First-principles data

r2SCAN+rVV10 predicts that PdCu3(110) on CdTe(110) (remark: this method failed a lab check: work of separation) has an interface separation energy of 1.68 J m-2.
r2SCAN+rVV10 gives Fm-3m SrO(100) on R-3m CaCN2(01-12) an interface separation energy of 0.842 J m-2, a minimum interfacial distance of 2.46 angstrom and an interfacial dipole of -1.15 eV.
r2SCAN+rVV10 gives P-3m1 PtS2(0001) on I-42d AgAlSe2(101) an interface separation energy of 0.276 J m-2, a minimum interfacial distance of 2.58 angstrom and an interfacial dipole of -0.217 eV.
r2SCAN+rVV10 predicts that ferroelectric orthorhombic HfO2(100) on Zr3GeO8(001) has an interface separation energy of 3.40 J m-2, a minimum interfacial distance of 2.13 angstrom and an interfacial dipole of 0.184 eV.
r2SCAN+rVV10 gives P63/mmc Ti(10-10) on C2/c Lu2SiO5(20-1) (remark: this method failed a lab check: work of separation) an interface separation energy of 1.90 J m-2.
r2SCAN+rVV10 gives P-3m1 ZrS2(0001) on C2/c ZnSiO3(110) an interface separation energy of 0.48 J m-2, a minimum interfacial distance of 2.10 angstrom and an interfacial dipole of -0.20 eV.
r2SCAN+rVV10 gives Sc2C(01-11) on Ti4O5(001) an interface separation energy of 2.12 J m-2, a minimum interfacial distance of 2.07 angstrom and a contact potential difference of 1.02 eV.
r2SCAN+rVV10 gives Pt2B(0001) on Mg2Si(111) (remark: this method failed a lab check: work of separation) an interface separation energy of 2.32 J m-2.
r2SCAN+rVV10 predicts that Rh(001) bonded to rock salt-structured TiN(001) has a work of interfacial separation per unit area of 3.36 J m-2, a work of adhesion (capped at twice the metal surface energy) of 3.36 J m-2, a wetting angle of 84.7 degrees and an interface spacing of 2.02 angstrom.
r2SCAN+rVV10 predicts that Au2O3(010) on PdS2(001) has an interface separation energy of 1.07 J m-2, a minimum interfacial distance of 2.38 angstrom and an interfacial dipole of 1.61 eV.
r2SCAN+rVV10 predicts that RbCaF3(100) on CsH(100) has an interface separation energy of 0.932 J m-2, a minimum interfacial distance of 2.29 angstrom and an interfacial dipole of 0.122 eV.
r2SCAN+rVV10 gives CuSe2(101) on HfSiO4(100) (remark: this method failed a lab check: work of separation) an interface separation energy of 0.59 J m-2.
r2SCAN+rVV10 gives CdTe(111)B on CaMg2N2(0001) an interface separation energy of 0.787 J m-2, a minimum interfacial distance of 2.16 angstrom and an interfacial dipole of 0.834 eV.
r2SCAN+rVV10 gives Mg(0001) bonded to MgB-ended aluminium diboride-structured MgB2(10−14) a work of interfacial separation per unit area of 1.85 J m-2, a work of adhesion (capped at twice the metal surface energy) of 1.33 J m-2, a wetting angle of 0 degrees and an interface spacing of 1.66 angstrom.
r2SCAN+rVV10 predicts that Ir(111) on Cd(0001) has an interface separation energy of 2.36 J m-2, a minimum interfacial distance of 2.76 angstrom and a contact potential difference of 1.84 eV.
r2SCAN+rVV10 gives Fm-3m Cu(100) on P-421c Pd4Se(001) an interface separation energy of 3.34 J m-2, a minimum interfacial distance of 2.39 angstrom and a contact potential difference of -0.173 eV.
r2SCAN+rVV10 gives Pnma Sb2Se3(100) on Pnma Bi2S3(100) an interface separation energy of 0.481 J m-2, a minimum interfacial distance of 3.30 angstrom and an interfacial dipole of -0.136 eV.
r2SCAN+rVV10 gives Au(100) on LaOCl(001) (remark: this method failed a lab check: work of separation) an interface separation energy of 0.445 J m-2.
r2SCAN+rVV10 predicts that ZnGeN2(010) on ZnSe(110) has an interface separation energy of 0.856 J m-2, a minimum interfacial distance of 2.00 angstrom and an interfacial dipole of 0.0294 eV.
r2SCAN+rVV10 predicts that Ag2SO4(011) on InP(110) has an interface separation energy of 1.16 J m-2, a minimum interfacial distance of 2.19 angstrom and an interfacial dipole of -0.0620 eV.
r2SCAN+rVV10 predicts that MgCN2(01-12) on SnO2(110) has an interface separation energy of 0.828 J m-2, a minimum interfacial distance of 2.01 angstrom and an interfacial dipole of -0.766 eV.
r2SCAN+rVV10 predicts that Mo2N(101) on TiSi2(010) [Cmcm] has an interface separation energy of 4.60 J m-2, a minimum interfacial distance of 2.33 angstrom and a contact potential difference of -1.52 eV.
r2SCAN+rVV10 predicts that GaAs(110) on KLuS2(10-14) has an interface separation energy of 0.523 J m-2, a minimum interfacial distance of 2.42 angstrom and an interfacial dipole of 1.28 eV.
r2SCAN+rVV10 predicts that HoMg(100) on SrHCl(001) (remark: this method failed a lab check: work of separation) has an interface separation energy of 0.53 J m-2.